Calculated properties

At the SevenNet-l3i5 (machine-learned potential) level, TiSiO4 (titanium orthosilicate) [Pmn21, no. 31] shows a volume of the conventional unit cell of 112.2 Å³ and a number of atoms in the cell of 12.